Al2 In3 Y3 [Cmcm]
functional: DFT (r2SCAN)
states at the Fermi level: 0.68 per eV per atom

Ga3 Ge1 Pd4 Sr2 [P-4m2]
functional: DFT (r2SCAN)
states at the Fermi level: 0.45 per eV per atom

Au8 Ca3 Sn3 [C2/m]
functional: DFT (r2SCAN)
states at the Fermi level: 0.37 per eV per atom

Ru3 Si5 U2 [C2/c]
functional: DFT (r2SCAN)
states at the Fermi level: 0.55 per eV per atom

Ca3 Eu1 Mn2 O8 [P4mm]
functional: r²SCAN+U
states at the Fermi level: 0.41 per eV per atom

Zr2RhAu3 [P4mm]
functional: DFT (r2SCAN)
states at the Fermi level: 0.52 per eV per atom

La2Mg16Rh [R3m]
functional: DFT (r2SCAN)
states at the Fermi level: 0.55 per eV per atom

Ba1 Ca1 Sn2 [Cmcm]
functional: DFT (r2SCAN)
states at the Fermi level: 0.32 per eV per atom

Pd4 Sc3 Zr1 [R-3m]
functional: DFT (r2SCAN)
states at the Fermi level: 0.72 per eV per atom

Hf3 N2 Sc1 [P-3m1]
functional: DFT (r2SCAN)
states at the Fermi level: 0.79 per eV per atom

Ni4 Si4 Th3 [Immm]
functional: DFT (r2SCAN)
states at the Fermi level: 0.60 per eV per atom

orthorhombic palladium diselenide
functional: r²SCAN+rVV10
states at the Fermi level: 0.042 per eV per atom

Al3 Gd2 Ni3 Y1 [Amm2]
functional: DFT (r2SCAN)
states at the Fermi level: 0.63 per eV per atom

K3Na2CuF9 [P21/m]
functional: DFT (r2SCAN)
states at the Fermi level: 0.43 per eV per atom

Y5Cu4Al [P4/mmm]
functional: DFT (r2SCAN)
states at the Fermi level: 0.63 per eV per atom

Cr1 Mn1 S4 Zn1 [Imma]
functional: DFT (r2SCAN)
states at the Fermi level: 0.27 per eV per atom

Bi3 Ir1 [Im-3]
functional: r²SCAN+rVV10
states at the Fermi level: 0.043 per eV per atom

monoclinic Cr5Te8 [C2/m]
functional: r²SCAN+rVV10
states at the Fermi level: 0.28 per eV per atom

Ti2TaW2Mo4 [C2/m]
functional: DFT (r2SCAN)
states at the Fermi level: 0.71 per eV per atom

Ga3 Mg2 Rh1 [P63/mmc]
functional: DFT (r2SCAN)
states at the Fermi level: 0.35 per eV per atom

bismuth antimonide (BiSb) [Pmma]
functional: r²SCAN+rVV10
states at the Fermi level: 0.090 per eV per atom

Ga3 Pd1 Rh4 [P4/mmm]
functional: DFT (r2SCAN)
states at the Fermi level: 0.65 per eV per atom

Ba6 In1 Si2 [Immm]
functional: DFT (r2SCAN)
states at the Fermi level: 0.21 per eV per atom

Ac1 Cs2 O12 U3 [R-3m]
functional: DFT (r2SCAN)
states at the Fermi level: 0.52 per eV per atom